Simulation summary

## Cr6ScGe6 [Amm2, #38]
DFT (r2SCAN) results
50 K vibrational entropy: 25 J/(mol K)
100 K vibrational entropy: 110 J/(mol K)
200 K vibrational entropy: 274 J/(mol K)
298 K vibrational entropy: 390 J/(mol K)
600 K vibrational entropy: 607 J/(mol K)
1000 K vibrational entropy: 771 J/(mol K)